DFT results

Q: What does r2SCAN+U give for Sr$_{3}$YCoO$_{6}$ [R-3c, rhombohedral] (at 300 kelvin)?
A: The κ$_{L}$ along a is 6.4 W/mK, the phonon thermal conductivity along b is 6.4 W/mK and the c-axis phonon thermal conductivity k$_{ph}$ is 9.7 W/mK.

Task: estimate the r2SCAN meta-GGA result for ZrSi$_{2}$O$_{6}$ [C2/c, monoclinic] (at 300 kelvin).
Answer: κ$_{L}$ 9.4 W/mK, κ$_{L}$ (isotopically pure) 9.4 W/mK, phonon thermal conductivity for a grain size of 100 nm 6.1 W/mK, thermal diffusivity α (lattice only) 4.5 mm²/s, isochoric heat capacity per unit volume 2.08 MJ/(m³ K) and heat-capacity-weighted phonon–phonon linewidth in per cent of frequency 1.2

Task: estimate the r2SCAN+U+rVV10 result for InCrF$_{4}$ [C2/m, monoclinic] (at 300 kelvin).
Answer: κ$_{L}$ 1.9 W/mK, κ$_{L}$ (isotopically pure) 2.0 W/mK, phonon thermal conductivity for a grain size of 100 nm 1.8 W/mK, thermal diffusivity α (lattice only) 0.89 mm²/s, isochoric heat capacity per unit volume 2.18 MJ/(m³ K) and heat-capacity-weighted phonon–phonon linewidth in per cent of frequency 5.9

Q: What does r2SCAN meta-GGA give for layered perovskite BaLa$_{2}$In$_{2}$O$_{7}$ (at 300 kelvin)?
A: The κ$_{L}$ is 2.3 W/mK, the κ$_{L}$ (isotopically pure) is 2.3 W/mK, the phonon thermal conductivity for a grain size of 100 nm is 1.9 W/mK, the thermal diffusivity α (lattice only) is 0.99 mm²/s, the isochoric heat capacity per unit volume is 2.31 MJ/(m³ K) and the heat-capacity-weighted phonon–phonon linewidth in per cent of frequency is 4.4.

Task: estimate the r2SCAN+rVV10 result for Cs$_{2}$ReCl$_{6}$ [Fm-3m, cubic] (at 300 kelvin).
Answer: κ$_{L}$ 0.86 W/mK, κ$_{L}$ (isotopically pure) 0.88 W/mK, phonon thermal conductivity for a grain size of 100 nm 0.71 W/mK, thermal diffusivity α (lattice only) 0.65 mm²/s, isochoric heat capacity per unit volume 1.34 MJ/(m³ K) and heat-capacity-weighted phonon–phonon linewidth in per cent of frequency 4.7

Task: estimate the r2SCAN meta-GGA result for Al$_{2}$GeSe [I-42d, tetragonal] (at 300 kelvin).
Answer: κ$_{L}$ 23 W/mK, κ$_{L}$ (isotopically pure) 24 W/mK, phonon thermal conductivity for a grain size of 100 nm 9.0 W/mK, thermal diffusivity α (lattice only) 14 mm²/s, isochoric heat capacity per unit volume 1.57 MJ/(m³ K) and heat-capacity-weighted phonon–phonon linewidth in per cent of frequency 0.75

Task: estimate the r2SCAN meta-GGA result for Ca$_{3}$Hf$_{2}$ZrN$_{6}$ [C2/m, monoclinic] (at 300 kelvin).
Answer: κ$_{L}$ along a 11 W/mK, phonon thermal conductivity along b 10 W/mK and c-axis phonon thermal conductivity k$_{ph}$ 7.7 W/mK

Task: estimate the r2SCAN+rVV10 result for beta-BeI$_{2}$ (at 600 kelvin).
Answer: κ$_{L}$ along a 0.40 W/mK, phonon thermal conductivity along b 0.40 W/mK and c-axis phonon thermal conductivity k$_{ph}$ 0.55 W/mK

Task: estimate the r2SCAN+U result for Ba$_{2}$Fe(BO$_{3}$)$_{2}$ [P-1, triclinic] (at 600 kelvin).
Answer: κ$_{L}$ 1.3 W/mK, κ$_{L}$ (isotopically pure) 1.3 W/mK, phonon thermal conductivity for a grain size of 100 nm 1.2 W/mK, thermal diffusivity α (lattice only) 0.46 mm²/s, isochoric heat capacity per unit volume 2.83 MJ/(m³ K) and heat-capacity-weighted phonon–phonon linewidth in per cent of frequency 7.6

Task: estimate the r2SCAN+U result for spinel MnIn$_{2}$O$_{4}$ (at 300 kelvin).
Answer: κ$_{L}$ 20 W/mK, κ$_{L}$ (isotopically pure) 20 W/mK, phonon thermal conductivity for a grain size of 100 nm 7.7 W/mK, thermal diffusivity α (lattice only) 7.9 mm²/s, isochoric heat capacity per unit volume 2.53 MJ/(m³ K) and heat-capacity-weighted phonon–phonon linewidth in per cent of frequency 1.4

Task: estimate the r2SCAN+rVV10 result for PtGeSe$_{4}$ [C2/m, monoclinic] (at 300 kelvin).
Answer: κ$_{L}$ along a 2.6 W/mK, phonon thermal conductivity along b 21 W/mK and c-axis phonon thermal conductivity k$_{ph}$ 21 W/mK

Task: estimate the r2SCAN meta-GGA result for MoTe2O7 [P21/c] (at 600 K).
Answer: κ$_{L}$ 1.1 W/mK, κ$_{L}$ (isotopically pure) 1.1 W/mK, phonon thermal conductivity for a grain size of 100 nm 1.0 W/mK, thermal diffusivity α (lattice only) 0.43 mm²/s, isochoric heat capacity per unit volume 2.53 MJ/(m³ K) and heat-capacity-weighted phonon–phonon linewidth in per cent of frequency 6.9

Task: estimate the r2SCAN+rVV10 result for ZnIn$_{2}$TeSe$_{3}$ [P1, triclinic] (at 300 kelvin).
Answer: κ$_{L}$ along a 4.4 W/mK, phonon thermal conductivity along b 4.7 W/mK and c-axis phonon thermal conductivity k$_{ph}$ 5.2 W/mK

Q: What does r2SCAN+rVV10 give for Bi3InS6 [R3m] (at 300 K)?
A: The κ$_{L}$ along a is 1.9 W/mK and the phonon thermal conductivity along b is 1.9 W/mK.

Q: What does r2SCAN+U give for VGaMgO4 [P4122] (at 300 K)?
A: The κ$_{L}$ is 31 W/mK, the κ$_{L}$ (isotopically pure) is 32 W/mK, the phonon thermal conductivity for a grain size of 100 nm is 13 W/mK, the thermal diffusivity α (lattice only) is 11 mm²/s, the isochoric heat capacity per unit volume is 2.93 MJ/(m³ K) and the heat-capacity-weighted phonon–phonon linewidth in per cent of frequency is 0.74.

Q: What does r2SCAN meta-GGA give for ZnTeO$_{4}$ [P2/c, monoclinic] (at 600 kelvin)?
A: The κ$_{L}$ is 3.2 W/mK, the κ$_{L}$ (isotopically pure) is 3.2 W/mK, the phonon thermal conductivity for a grain size of 100 nm is 2.6 W/mK, the thermal diffusivity α (lattice only) is 0.93 mm²/s, the isochoric heat capacity per unit volume is 3.41 MJ/(m³ K) and the heat-capacity-weighted phonon–phonon linewidth in per cent of frequency is 3.9.

Task: estimate the r2SCAN meta-GGA result for AuGaO$_{2}$ [R-3m, rhombohedral] (at 600 kelvin).
Answer: κ$_{L}$ along a 8.7 W/mK, phonon thermal conductivity along b 8.7 W/mK and c-axis phonon thermal conductivity k$_{ph}$ 12 W/mK

Q: What does r2SCAN meta-GGA give for Zn3Ta2O8 [C2/c] (at 600 K)?
A: The κ$_{L}$ is 2.9 W/mK, the κ$_{L}$ (isotopically pure) is 2.9 W/mK, the phonon thermal conductivity for a grain size of 100 nm is 2.1 W/mK, the thermal diffusivity α (lattice only) is 0.92 mm²/s, the isochoric heat capacity per unit volume is 3.13 MJ/(m³ K) and the heat-capacity-weighted phonon–phonon linewidth in per cent of frequency is 4.8.

Task: estimate the r2SCAN meta-GGA result for johachidolite (CaAlB$_{3}$O$_{7}$) (at 600 kelvin).
Answer: κ$_{L}$ along a 5.1 W/mK, phonon thermal conductivity along b 6.4 W/mK and c-axis phonon thermal conductivity k$_{ph}$ 5.2 W/mK

Task: estimate the r2SCAN meta-GGA result for La$_{3}$AlCrS$_{7}$ [P2$_{1}$, monoclinic] (at 300 kelvin).
Answer: κ$_{L}$ 0.99 W/mK, κ$_{L}$ (isotopically pure) 0.99 W/mK, phonon thermal conductivity for a grain size of 100 nm 0.79 W/mK, thermal diffusivity α (lattice only) 0.60 mm²/s, isochoric heat capacity per unit volume 1.64 MJ/(m³ K) and heat-capacity-weighted phonon–phonon linewidth in per cent of frequency 3.3

Q: What does r2SCAN meta-GGA give for Sn$_{3}$GeO$_{8}$ [Immm, orthorhombic] (at 300 kelvin)?
A: The κ$_{L}$ is 27 W/mK, the κ$_{L}$ (isotopically pure) is 28 W/mK, the phonon thermal conductivity for a grain size of 100 nm is 15 W/mK, the thermal diffusivity α (lattice only) is 10 mm²/s, the isochoric heat capacity per unit volume is 2.66 MJ/(m³ K) and the heat-capacity-weighted phonon–phonon linewidth in per cent of frequency is 1.0.

Q: What does r2SCAN+U give for Fe$_{4}$NiMgO$_{8}$ [C2/m, monoclinic] (T = 600 K)?
A: The κ$_{L}$ is 11 W/mK, the κ$_{L}$ (isotopically pure) is 11 W/mK, the phonon thermal conductivity for a grain size of 100 nm is 6.7 W/mK, the thermal diffusivity α (lattice only) is 3.0 mm²/s, the isochoric heat capacity per unit volume is 3.67 MJ/(m³ K) and the heat-capacity-weighted phonon–phonon linewidth in per cent of frequency is 2.8.

Q: What does r2SCAN+U give for Sr$_{2}$Mn$_{3}$(HPO$_{4}$)$_{2}$(PO$_{4}$)$_{2}$ [P2$_{1}$/c, monoclinic] (at 300 kelvin)?
A: The κ$_{L}$ is 1.1 W/mK, the κ$_{L}$ (isotopically pure) is 1.1 W/mK, the phonon thermal conductivity for a grain size of 100 nm is 1.1 W/mK, the thermal diffusivity α (lattice only) is 0.51 mm²/s, the isochoric heat capacity per unit volume is 2.23 MJ/(m³ K) and the heat-capacity-weighted phonon–phonon linewidth in per cent of frequency is 5.3.

Task: estimate the r2SCAN+U+rVV10 result for VCl$_{3}$ [P-1, triclinic] (at 300 kelvin).
Answer: κ$_{L}$ 4.3 W/mK, κ$_{L}$ (isotopically pure) 4.3 W/mK, phonon thermal conductivity for a grain size of 100 nm 3.1 W/mK, thermal diffusivity α (lattice only) 2.6 mm²/s, isochoric heat capacity per unit volume 1.63 MJ/(m³ K) and heat-capacity-weighted phonon–phonon linewidth in per cent of frequency 2.0

Task: estimate the r2SCAN meta-GGA result for cubic AgIn$_{5}$S$_{8}$ (at 600 kelvin).
Answer: κ$_{L}$ 1.2 W/mK, κ$_{L}$ (isotopically pure) 1.2 W/mK, phonon thermal conductivity for a grain size of 100 nm 0.88 W/mK, thermal diffusivity α (lattice only) 0.68 mm²/s, isochoric heat capacity per unit volume 1.76 MJ/(m³ K) and heat-capacity-weighted phonon–phonon linewidth in per cent of frequency 6.8

Q: What does r2SCAN+U give for Ba$_{2}$FeNbO$_{6}$ [P6$_{3}$/mmc, hexagonal] (at 600 kelvin)?
A: The κ$_{L}$ is 1.9 W/mK, the κ$_{L}$ (isotopically pure) is 1.9 W/mK, the phonon thermal conductivity for a grain size of 100 nm is 1.7 W/mK, the thermal diffusivity α (lattice only) is 0.67 mm²/s, the isochoric heat capacity per unit volume is 2.85 MJ/(m³ K) and the heat-capacity-weighted phonon–phonon linewidth in per cent of frequency is 6.8.

Task: estimate the r2SCAN meta-GGA result for Cs$_{2}$Ni$_{3}$S$_{4}$ [Fmmm, orthorhombic] (at 600 kelvin).
Answer: κ$_{L}$ along a 2.0 W/mK, phonon thermal conductivity along b 1.8 W/mK and c-axis phonon thermal conductivity k$_{ph}$ 0.23 W/mK

Q: What does r2SCAN meta-GGA give for CaSn2O5 [P-1] (at 600 K)?
A: The κ$_{L}$ is 2.0 W/mK, the κ$_{L}$ (isotopically pure) is 2.0 W/mK, the phonon thermal conductivity for a grain size of 100 nm is 1.8 W/mK, the thermal diffusivity α (lattice only) is 0.69 mm²/s, the isochoric heat capacity per unit volume is 2.93 MJ/(m³ K) and the heat-capacity-weighted phonon–phonon linewidth in per cent of frequency is 6.7.

Q: What does r2SCAN meta-GGA give for CaPdF4 [I4/mcm] (at 300 K)?
A: The κ$_{L}$ along a is 5.6 W/mK, the phonon thermal conductivity along b is 5.6 W/mK and the c-axis phonon thermal conductivity k$_{ph}$ is 7.2 W/mK.

Q: What does r2SCAN+U give for CrSiF$_{6}$ [P-1, triclinic] (at 600 kelvin)?
A: The κ$_{L}$ along a is 2.1 W/mK, the phonon thermal conductivity along b is 1.9 W/mK and the c-axis phonon thermal conductivity k$_{ph}$ is 2.9 W/mK.

Q: What does r2SCAN+rVV10 give for Ba$_{3}$TaAs$_{3}$O [Pnma, orthorhombic] (at 600 kelvin)?
A: The κ$_{L}$ is 1.0 W/mK, the κ$_{L}$ (isotopically pure) is 1.1 W/mK, the phonon thermal conductivity for a grain size of 100 nm is 0.86 W/mK, the thermal diffusivity α (lattice only) is 0.82 mm²/s, the isochoric heat capacity per unit volume is 1.28 MJ/(m³ K) and the heat-capacity-weighted phonon–phonon linewidth in per cent of frequency is 3.1.

Task: estimate the r2SCAN+rVV10 result for Rb$_{2}$S$_{5}$ [P2$_{1}$2$_{1}$2$_{1}$, orthorhombic] (at 300 kelvin).
Answer: κ$_{L}$ 0.44 W/mK, κ$_{L}$ (isotopically pure) 0.44 W/mK, phonon thermal conductivity for a grain size of 100 nm 0.40 W/mK, thermal diffusivity α (lattice only) 0.32 mm²/s, isochoric heat capacity per unit volume 1.37 MJ/(m³ K) and heat-capacity-weighted phonon–phonon linewidth in per cent of frequency 6.8